YNi3AuB (P6/mmm) | r²SCAN | Y root mean square displacement (1D RMSD) at 298 K 0.089 Å | Ni root mean square displacement (1D RMSD) at 298 K 0.075 Å | Au root mean square displacement (1D RMSD) at 298 K 0.071 Å | B root mean square displacement (1D RMSD) at 298 K 0.077 Å
HfSnO4 (I-4m2) | r²SCAN | ratio of bulk modulus to shear modulus 3.76 | longitudinal acoustic velocity 5.87 km s⁻¹ | shear-wave speed c_s 2.60 km s⁻¹ | mean sound speed 2.94 km s⁻¹ | Debye temperature (Θ_D) 364 K | minimum lattice thermal conductivity 1.1 W m⁻¹ K⁻¹
LaNiSi (I41md), (112) surface, no spin | r²SCAN | surface energy per unit area 1.11 J/m2
Ni2As3 (R-3c, rhombohedral) | r²SCAN | As NQCC (absolute value) 92.3 MHz | highest ν_NQR(As) 47.9 MHz
K2NaAuO (P4/mmm, tetragonal) | SOGGA11 | CBM effective mass 0.40 m_e
Lu2N (P63mc) | PET-OMat-S (machine-learned potential) | bulk modulus B 81 GPa
Ge28Te17Se55 glass (at.%) | r2SCAN+rVV10 (remark: a learned potential made the glass; this method failed its lab check; its conductivities tend to be low) | vibrational thermal conductivity at 100 K in the Allen–Feldman model 0.125 W m⁻¹ K⁻¹ | vibrational thermal conductivity at 150 K in the Allen–Feldman model 0.132 W m⁻¹ K⁻¹ | vibrational thermal conductivity at 200 K in the Allen–Feldman model 0.136 W m⁻¹ K⁻¹ | vibrational thermal conductivity at 250 K in the Allen–Feldman model 0.138 W m⁻¹ K⁻¹ | vibrational thermal conductivity at 400 K in the Allen–Feldman model 0.140 W m⁻¹ K⁻¹ | vibrational thermal conductivity at 500 K in the Allen–Feldman model 0.140 W m⁻¹ K⁻¹
CoPS3 (C2/m, monoclinic) | vdW-DF2 | ΔE_f -0.24 eV atom⁻¹
La2Pt2O7 (Fd-3m, cubic), valence-band holes | HSE06+SOC (remark: The holes are so heavy that they may hop rather than move in bands, which the calculation assumes) | Seebeck coefficient α for a doping density of 1e+18/cm³ at 300 K 799 μV/K | Seebeck coefficient α for a doping density of 1e+19/cm³ at 300 K 600 μV/K | Seebeck coefficient α for a doping density of 1e+20/cm³ at 300 K 402 μV/K | Seebeck coefficient α for a doping density of 1e+21/cm³ at 300 K 207 μV/K
Y6PdAg5 (Cmmm, orthorhombic) | r²SCAN | density of electronic states at ε_F 0.57 per eV per atom
Cu3Mg(OH)6Cl2 (P-3m1, trigonal) | r2SCANh | ΔE_f -1.25 eV atom⁻¹
Bi4V2O11 (P-1, triclinic), germanium substituting for bismuth (site 1 of 2), substituted fraction x = 1/8 | HSE06 | calculated largest eigenvalue gap in the neighborhood of the Fermi level 2.406 eV | calculated occupied-unoccupied gap 2.406 eV | net spin magnetic moment per cell 1 Bohr magnetons | max. atomic spin moment m_s 0.757 Bohr magnetons
C36H28N2NiO2 (P-1) | r2SCAN+rVV10 shifted to the HSE06 gap | refractive index at 589 nm in a direction 60° from the b axis 1.63 | refractive index at 589 nm in a direction 27° from the a axis 2.14 | refractive index at 589 nm in a direction 34° from the b axis 2.30
Ca2As (101) (I4/mmm, tetragonal), terminated by half a plane of Ca over Ca and As | r2SCAN+rVV10 | mean of the two principal surface stresses (tension positive) 0.8 N/m
CsAuNpS3 (Cmcm, orthorhombic) | r2SCAN+rVV10 | calculated band gap 0.85 eV
Y2Rh5Zn2Sn (P4/mbm, tetragonal) | r²SCAN | Y 4d PDOS at E_F (states/eV/Y atom) 0.39 | Rh 4d PDOS at E_F (states/eV/Rh atom) 0.53 | Zn 3d PDOS at E_F (states/eV/Zn atom) 0.017 | Sn 5s PDOS at E_F (states/eV/Sn atom) 0.048 | Sn 5p PDOS at E_F (states/eV/Sn atom) 0.47
IrSe2F (C2/m, monoclinic) | r²SCAN | F_vib(50 K) 37 meV atom⁻¹ | F_vib(100 K) 34 meV atom⁻¹ | F_vib(200 K) 18 meV atom⁻¹ | F_vib(298 K) -8 meV atom⁻¹ | F_vib(600 K) -129 meV atom⁻¹ | F_vib(1000 K) -350 meV atom⁻¹
CuSiO3 (Pmma, orthorhombic) | spin-polarised G0W0@HSE06 (with r2SCAN+U's spin-orbit coupling added) | CBM spin splitting (G0W0+SOC, HSE06 starting point) 0.00 eV | SOC-corrected G₀W₀ bandgap (HSE06 starting point) 6.28 eV | energy of the lowest unoccupied d state above the CBM (G0W0 on HSE06, with SOC) 0.00 eV
alpha-quartz GeO2, aluminum–silicon complex (Al_{Ge}–Si_{Ge}) | HSE06 | donor level (+1/0) above E_v 0.45 eV | donor level (+1/0) below E_c 5.02 eV | acceptor level (0/−1) above E_v 1.49 eV | acceptor level (0/−1) below E_c 3.97 eV
YCuSnS3 (P2_1/m, monoclinic) | r²SCAN | formation energy relative to the convex hull 27 meV atom⁻¹ | cohesive energy per atom 4.57 eV atom⁻¹ | density 4.60 g/cm³ | heat of formation with spin-orbit effects included -1.204 eV atom⁻¹
TaNbMn (Imma), spins alternating (001) planes | r²SCAN (remark: doubtful: it includes the strain energy of another functional's geometry) | total energy relative to the ferromagnetically initialized calculation -36.32 meV per Mn atom
monoclinic Sr2ScSbO6, electron self-trapping | r²SCAN | stabilisation energy of the self-trapped state 0.66 eV | trap level below the conduction band edge 2.10 eV | structural distortion energy ΔE_dist 1.44 eV | migration barrier 0.49 eV
Ba2ScAlS5 (Cmc2_1, orthorhombic), evaluated at temperature T = 600 K | r2SCAN+rVV10 | median free path of the heat carriers 13 nm | median phonon group velocity (heat-carrying modes) 2.1 km s⁻¹ | median τ_ph (heat carriers) 6.0 ps
ordered AgAlTe1.5Se0.5 (C2, monoclinic) | r²SCAN | RMS displacement per Cartesian direction of Al atoms at 0 K 5.4 pm | RMS displacement per Cartesian direction of Al atoms at 300 K 11.6 pm | RMS displacement per Cartesian direction of Se atoms at 0 K 4.6 pm | RMS displacement per Cartesian direction of Se atoms at 300 K 12.2 pm | RMS displacement per Cartesian direction of Ag atoms at 0 K 5.4 pm | RMS displacement per Cartesian direction of Ag atoms at 300 K 17.3 pm
Sr3Fe2O4F2 (I4/mmm, tetragonal) | r²SCAN | density 5.165 g/cm³ | mean distance to the closest neighbouring atom 2.209 Å | a-axis length 3.933 Å | lattice parameter c 19.81 Å | average F-site bond length (14 nearest neighbors) 3.011 Å
GaAl2As3 (Cmc21) | PBEsol | bulk modulus B 71 GPa
SrCuScS3 (Cmcm), Cu on Sr's site | r2SCAN with HSE06 band edges | acceptor level (0/−1) above E_v 0.03 eV | acceptor level (0/−1) below E_c 1.86 eV
Y2Ag2Zn3 (C2/m, monoclinic) | r²SCAN | elastic constant C44 44.3 GPa | elastic constant C55 24.7 GPa | elastic constant C66 29.3 GPa | elastic constant C15 4.6 GPa | elastic constant C25 -3.9 GPa | elastic constant C35 -4.8 GPa
La2I5Cl (Pm) | r2SCAN+rVV10 shifted to the HSE06 gap | energy at which direct absorption first reaches 1 per micrometre 3.50 eV | calculated E_onset − E_g 0.22 eV | energy at which direct absorption first reaches 10 per micrometre 3.72 eV | direct optical absorption coefficient α at λ = 589 nm 0.00 per μm | ideal PCE at 0.5 μm absorber thickness (direct transitions only) 1.3 %
BaMgPdAg (R3m, rhombohedral) | r²SCAN | free-carrier plasma frequency 4.25 eV | v_F,rms 7.32 ×10⁵ m/s | bulk resistivity × electron mean free path 21.0 ×10⁻¹⁶ Ω m² | minimum unscreened plasma frequency 3.00 eV | maximum Drude plasma frequency 4.75 eV | ρλ product along the best axis 18.0 ×10⁻¹⁶ Ω m²
ScNi4Zn8 (I4/mmm) | r²SCAN | bulk modulus B 129 GPa
AgBr3 (11-20) (R-3m, rhombohedral), 12.5 Å slab | HSEsol | surface ionisation energy 6.91 eV